Calculated properties

We ran HSE06 on GeBrF (P21/c) and found that its calculated minimum direct band gap is 4.19 eV. We ran PBEsol on trigonal Pt2AcSrSb2 (P-3m1, #164) and found that its electron-phonon resistivity at 300 K is 28 μΩ cm. We ran r2SCAN on hexagonal CuNaSe (P63/mmc, #194) and found that its calculated band gap Eg is 0.5 eV. When tetragonal HgMgSe2 (P-4m2, #115) is calculated with PET-MAD-S 1.6 (machine-learned potential), the mean atomic volume is 28 Å³/atom. When rhombohedral MnBO3 (R-3, #148) (double counting: following, kelvin: 600) is calculated with PBEsol+DMFT at 600 K, the magnetic-ion share of the DMFT DOS at the gap edge where that share is smaller (0 if gapless or if a wide band sets the gap) is 29 %. When triclinic As2Cl6O (P-1, #2) is calculated with PBE+D3, the D_calc is 2.59 g/cc. When monoclinic SmI2Br (C2/m, #12) is calculated with HSE06 (remark: 4f levels left out), the calculated band gap Eg is 3.6 eV. When tetragonal AlGaN2 (P4/mmm, #123) (under uniaxial strain of -0.75% in the [110] direction) is calculated with PW91, the calculated smallest direct gap is 2.262 eV. We ran r2SCAN on the H_i defect in tetragonal Pd15Ca3Sb2 (P4/mmm, #123) and found that its binding energy of a single interstitial H atom is 0.57 eV, its V(host + one H atom) − V(host) is 2.7 Å^3 and its change in total magnetic moment of the cell on adding one H atom is 0.00 μB. We ran r2SCAN on YAgSn (P63mc) and found that its D_calc is 7.34 g/cc, its formation energy with respect to competing phases is -83 meV per atom, its E_coh per atom is 4.08 eV/atom and its density of states at the Fermi energy is 0.13 per eV per atom. We ran r2SCAN+rVV10 on KInI2Br2 (Cc) and found that its D_calc is 3.84 g/cc, its formation energy with respect to competing phases is 17 meV per atom and its E_coh per atom is 2.73 eV/atom. When tetragonal MnGa2S4 (manganese thiogallate) (I-4, #82) is calculated with PBE, the ΔHf is -0.7 eV/atom.